First-principles data

La1 Mg1 Ni1 Sn2 (P4/nmm, #129), (001) face, half a plane of Mg termination above Sn by r²SCAN -> WF 3.49 eV
Dy1 Ni1 P1 (P6_3/mmc, #194), (0001) face, Dy termination above Ni by r²SCAN -> WF 3.87 eV
C3 O1 Ti4 (R-3m, #166), (01-12) face, half a plane of Ti termination above half a plane of C, half a plane of Ti and CO by r²SCAN -> WF 3.58 eV
Pt, (100) face, Pt termination above Pt by r²SCAN -> WF 5.75 eV [measured: work function 5.82 eV (fcc, (100) face)]
SmPdZn (P-62m), (10-10) surface, 6.2 Å film by PBEsol -> WF 2.79 eV
Au1 Pt1 Sn4 (P4/mmm, #123), (101) face, slab thickness = 15.2 Å by PBEsol -> WF 4.19 eV
Hf1 Pd3, (0001) surface slab, t ≈ 12 Å, outermost Pd atoms replaced with Pt by HSE06 (remark: doubtful) -> WF 5.22 eV
Co2 Ir1 Sc5 (I4/mcm, #140), (101) face by r²SCAN -> WF 3.04 eV